Calculated properties

rMS-RPBEl predicts that HgZn3Te2S2 (space group #8) has a cell volume of 414.4 Å³, a number of formula units Z of 2 and a volume per atom of 25.90 Å³.
TPSS predicts that PdTe2 (space group P-3m1) has a cell volume of 74.88 Å³ and a number of formula units Z of 1.